DFT (PBEsol) predicts that orthorhombic SnBi$_{2}$O$_{5}$ [Cmc2$_{1}$] has a unit cell volume of 496.1 Å³, a number of atoms in the cell of 32 and a volume per atom of 15.50 Å³.